DFT results

[DFT (r2SCAN)] Nb13In3 (Amm2): energy above hull = 53 meV/atom, cohesive energy = 5.69 eV/atom, states at Fermi level = 0.91 per eV per atom, unenhanced Sommerfeld coefficient = 34.4 mJ/(mol K²), density = 8.62 g/cm³
[DFT (r2SCAN)] UMn4P2 (P42/mnm): energy above hull = 0.0 meV/atom, cohesive energy = 4.24 eV/atom, states at Fermi level = 0.70 per eV per atom, unenhanced Sommerfeld coefficient = 11.55 mJ/(mol K²), density = 8.19 g/cm³, formation energy with spin-orbit coupling = -0.645 eV/atom
[DFT (r2SCAN)] MnCu4Au (Pmmm): energy above hull = 95 meV/atom, cohesive energy = 3.73 eV/atom, states at Fermi level = 0.33 per eV per atom, unenhanced Sommerfeld coefficient = 4.62 mJ/(mol K²), density = 10.68 g/cm³, formation energy with spin-orbit coupling = -0.025 eV/atom
[DFT (r2SCAN)] TbPt4In (F-43m) (remark: 4f levels left out): energy above hull = 45 meV/atom, states at Fermi level = 0.57 per eV per atom, unenhanced Sommerfeld coefficient = 8.10 mJ/(mol K²), density = 16.02 g/cm³, formation energy with spin-orbit coupling = -0.861 eV/atom
[DFT (r2SCAN)] Ti5Sb (P-62m): energy above hull = 92 meV/atom, cohesive energy = 4.53 eV/atom, states at Fermi level = 1.00 per eV per atom, unenhanced Sommerfeld coefficient = 14.16 mJ/(mol K²), density = 5.64 g/cm³, formation energy with spin-orbit coupling = -0.202 eV/atom
[DFT (r2SCAN)] LiV2O4 (Fd-3m): energy above hull = 12 meV/atom, cohesive energy = 5.80 eV/atom, states at Fermi level = 0.15 per eV per atom, unenhanced Sommerfeld coefficient = 2.38 mJ/(mol K²), density = 4.15 g/cm³; vs expt.: Sommerfeld coefficient 420 mJ/(mol K²) (spinel, low-temperature heavy-fermion state)
[DFT (r2SCAN)] Hf2MoAu (P4/mmm): energy above hull = 0.0 meV/atom, cohesive energy = 5.83 eV/atom, states at Fermi level = 0.72 per eV per atom, unenhanced Sommerfeld coefficient = 6.84 mJ/(mol K²), density = 14.41 g/cm³, formation energy with spin-orbit coupling = -0.404 eV/atom
[DFT (r2SCAN)] Yb2YSbO6 (P21/c): energy above hull = 202 meV/atom, cohesive energy = 5.67 eV/atom, states at Fermi level = 0.23 per eV per atom, unenhanced Sommerfeld coefficient = 5.5 mJ/(mol K²), density = 8.17 g/cm³, formation energy with spin-orbit coupling = -2.884 eV/atom
[DFT (r2SCAN)] Mg2Ni3Al (R-3m): energy above hull = 6 meV/atom, cohesive energy = 3.83 eV/atom, states at Fermi level = 0.35 per eV per atom, unenhanced Sommerfeld coefficient = 4.92 mJ/(mol K²), density = 5.14 g/cm³
[DFT (r2SCAN)] ScFePH (P4/nmm): energy above hull = 0.0 meV/atom, cohesive energy = 4.46 eV/atom, states at Fermi level = 0.17 per eV per atom, unenhanced Sommerfeld coefficient = 1.60 mJ/(mol K²), density = 4.57 g/cm³
[DFT (r2SCAN)] ScPt3Al2 (P63/mmc): energy above hull = 0.0 meV/atom, cohesive energy = 5.95 eV/atom, states at Fermi level = 0.24 per eV per atom, unenhanced Sommerfeld coefficient = 3.36 mJ/(mol K²), density = 11.88 g/cm³, formation energy with spin-orbit coupling = -1.221 eV/atom
[r2SCAN+rVV10] Ba7InBi2O2 (I4/mmm): energy above hull = 13 meV/atom, cohesive energy = 4.01 eV/atom, states at Fermi level = 0.12 per eV per atom, unenhanced Sommerfeld coefficient = 3.5 mJ/(mol K²), density = 5.98 g/cm³, formation energy with spin-orbit coupling = -1.588 eV/atom
[DFT (r2SCAN)] Sr2Ag2RuO6 (C2/m): energy above hull = 146 meV/atom, cohesive energy = 4.47 eV/atom, states at Fermi level = 0.47 per eV per atom, unenhanced Sommerfeld coefficient = 12.1 mJ/(mol K²), density = 4.95 g/cm³
[DFT (r2SCAN)] Y4IrCu3 (Pmm2): energy above hull = 9 meV/atom, cohesive energy = 4.84 eV/atom, states at Fermi level = 0.65 per eV per atom, unenhanced Sommerfeld coefficient = 12.24 mJ/(mol K²), density = 7.12 g/cm³, formation energy with spin-orbit coupling = -0.425 eV/atom
[DFT (r2SCAN)] Ca2IrPd3Sn4 (P-4m2): energy above hull = 36 meV/atom, cohesive energy = 4.30 eV/atom, states at Fermi level = 0.42 per eV per atom, unenhanced Sommerfeld coefficient = 9.9 mJ/(mol K²), density = 8.10 g/cm³, formation energy with spin-orbit coupling = -0.633 eV/atom
[DFT (r2SCAN)] SrRhPdSb2 (P4/nmm): energy above hull = 32 meV/atom, cohesive energy = 4.08 eV/atom, states at Fermi level = 0.55 per eV per atom, unenhanced Sommerfeld coefficient = 6.45 mJ/(mol K²), density = 7.86 g/cm³, formation energy with spin-orbit coupling = -0.787 eV/atom
[DFT (r2SCAN)] IrAu2Sn4 (C2/m): energy above hull = 31 meV/atom, cohesive energy = 4.03 eV/atom, states at Fermi level = 0.37 per eV per atom, unenhanced Sommerfeld coefficient = 6.09 mJ/(mol K²), density = 11.08 g/cm³, formation energy with spin-orbit coupling = -0.174 eV/atom
[DFT (r2SCAN)] TaAu3 (P-6m2): energy above hull = 63 meV/atom, cohesive energy = 4.57 eV/atom, states at Fermi level = 0.43 per eV per atom, unenhanced Sommerfeld coefficient = 4.04 mJ/(mol K²), density = 18.16 g/cm³, formation energy with spin-orbit coupling = -0.023 eV/atom
[DFT (r2SCAN)] PuPd5 (Cmmm): energy above hull = 0.0 meV/atom, cohesive energy = 4.48 eV/atom, states at Fermi level = 0.63 per eV per atom, unenhanced Sommerfeld coefficient = 8.88 mJ/(mol K²), density = 12.92 g/cm³, formation energy with spin-orbit coupling = -0.548 eV/atom
[DFT (r2SCAN)] YAgAu (I4mm): energy above hull = 0.0 meV/atom, cohesive energy = 4.12 eV/atom, states at Fermi level = 0.36 per eV per atom, unenhanced Sommerfeld coefficient = 2.52 mJ/(mol K²), density = 10.38 g/cm³, formation energy with spin-orbit coupling = -0.656 eV/atom
[DFT (r2SCAN)] La5AuGe2 (I4/mcm): energy above hull = 63 meV/atom, cohesive energy = 4.60 eV/atom, states at Fermi level = 0.64 per eV per atom, unenhanced Sommerfeld coefficient = 12.08 mJ/(mol K²), density = 7.53 g/cm³, formation energy with spin-orbit coupling = -0.754 eV/atom
[DFT (r2SCAN)] BaIr2Sn2 (I4/mmm): energy above hull = 75 meV/atom, cohesive energy = 4.98 eV/atom, states at Fermi level = 0.86 per eV per atom, unenhanced Sommerfeld coefficient = 10.15 mJ/(mol K²), density = 10.82 g/cm³, formation energy with spin-orbit coupling = -0.419 eV/atom
[DFT (r2SCAN)] Zn8Sb (I4/mmm): energy above hull = 138 meV/atom, cohesive energy = 1.47 eV/atom, states at Fermi level = 0.30 per eV per atom, unenhanced Sommerfeld coefficient = 6.30 mJ/(mol K²), density = 7.37 g/cm³, formation energy with spin-orbit coupling = 0.123 eV/atom
[DFT (r2SCAN)] Ba2Nb5O9 (P4/mmm): energy above hull = 0.0 meV/atom, cohesive energy = 6.68 eV/atom, states at Fermi level = 0.14 per eV per atom, unenhanced Sommerfeld coefficient = 5.4 mJ/(mol K²), density = 6.86 g/cm³
[DFT (r2SCAN)] Zr2TiInC (P4/mmm): energy above hull = 23 meV/atom, cohesive energy = 5.86 eV/atom, states at Fermi level = 0.46 per eV per atom, unenhanced Sommerfeld coefficient = 5.40 mJ/(mol K²), density = 6.64 g/cm³
[DFT (r2SCAN)] YFe3Ge2 (P63/mmc): energy above hull = 17 meV/atom, cohesive energy = 4.69 eV/atom, states at Fermi level = 0.56 per eV per atom, unenhanced Sommerfeld coefficient = 7.98 mJ/(mol K²), density = 6.97 g/cm³
[DFT (r2SCAN)] La3Ir5Al6 (Pmmn): energy above hull = 65 meV/atom, cohesive energy = 5.80 eV/atom, states at Fermi level = 0.49 per eV per atom, unenhanced Sommerfeld coefficient = 16.2 mJ/(mol K²), density = 9.71 g/cm³, formation energy with spin-orbit coupling = -0.862 eV/atom
[DFT (r2SCAN)] Y2Pt2Cu (Immm): energy above hull = 61 meV/atom, cohesive energy = 5.72 eV/atom, states at Fermi level = 0.45 per eV per atom, unenhanced Sommerfeld coefficient = 5.35 mJ/(mol K²), density = 10.45 g/cm³, formation energy with spin-orbit coupling = -1.007 eV/atom
[r2SCAN+rVV10] NaAgInCl6 (P312): energy above hull = 33 meV/atom, cohesive energy = 2.93 eV/atom, states at Fermi level = 0.67 per eV per atom, unenhanced Sommerfeld coefficient = 14.13 mJ/(mol K²), density = 3.45 g/cm³
[r2SCAN+rVV10] La8As4PS3 (R-3m): energy above hull = 5 meV/atom, cohesive energy = 5.78 eV/atom, states at Fermi level = 0.34 per eV per atom, unenhanced Sommerfeld coefficient = 13.0 mJ/(mol K²), density = 5.78 g/cm³
[DFT (r2SCAN)] LaPdCu2Ga2 (Cmmm): energy above hull = 81 meV/atom, cohesive energy = 4.07 eV/atom, states at Fermi level = 0.53 per eV per atom, unenhanced Sommerfeld coefficient = 7.56 mJ/(mol K²), density = 8.20 g/cm³
[DFT (r2SCAN)] Ru2ZrAl (Fm-3m): energy above hull = 3 meV/atom, cohesive energy = 6.21 eV/atom, states at Fermi level = 0.82 per eV per atom, unenhanced Sommerfeld coefficient = 7.76 mJ/(mol K²), density = 8.69 g/cm³